First-principles data

Pd4Cu5Sb (P-1) / r²SCAN, from the Fermi surface / average unscreened plasma frequency 4.86 eV
amorphous tungsten-nitrogen (64 at.% W and 36 at.% N) / DFT-r2SCAN (remark: a learned potential made the glass; this method failed its lab check) / total thermal conductivity at 600 K 7.18 W/m-K
ordered BeGe0.5Si0.5As2 (I-4), aluminum substitutional on silicon (Al_Si), in the growth that favours it most / r²SCAN with HSE06 band edges / midgap formation energy 0.05 eV
HfS2Br2 (P-1) / r²SCAN+rVV10 / hole DOS mass m_dh 3.8 m0 / VB effective density of states at 300 K 1.9e+20 cm^-3 / splitting of the top two valence bands 0.47 eV
Mg-Ni-Al compound MgNi2Al (P4/mmm) / DFT-HSE06 / mean density of states in a window of roughly ±0.2 eV centred on E_F 0.347 states/eV per atom / mean Fermi speed 6.091 10⁵ m/s / Hill shear modulus 55.28 GPa / Young's modulus (Voigt–Reuss–Hill average) 143.8 GPa / elastic stiffness constant C11 174.5 GPa / elastic stiffness constant C12 89.29 GPa
ordered Cd0.75Zn0.25O (Pmn21) / r²SCAN with HSE06 band edges / p-type pinning level above the valence band edge 0.34 eV / depth of the n-type pinning level below E_C -2.29 eV
ScSiTe3 (P-31m), I on Te's site / DD-RSH-CAM / (1+/0) charge transition level above the VBM 1.33 eV / (1+/0) charge transition level below the CBM 0.05 eV
CrCmO3 (Pnma) / r²SCAN+U / electron occupation of the 2p subshell per oxygen atom 4.9 / occupied O 2p band center relative to the valence band maximum -3.35 eV
Sc2HfPd3 (Cmmm) / DFT-r2SCAN / ⟨V_Bader⟩(Sc) 11.2 Å3 / ⟨V_Bader⟩(Hf) 13.7 Å3 / ⟨V_Bader⟩(Pd) 24.3 Å3
Sr2Sc2(B2O5)(BO3)2 (P-1), B vacancy, site 2i at 0.15 0.84 0.9 / r²SCAN with HSE06 band edges / no-phonon line energy for electron trapping by the defect in charge state -1 3.39 eV / classical barrier for electron capture by multiphonon emission at a center of charge -1 0.00 eV
Cr-Mn-Ga compound Cr2MnGa (Imm2) / DFT-HSE06 / calculated energy gap 0.00 eV
U3O8(OH)2 (P-1) / DFT-r2SCAN / K_0 59 GPa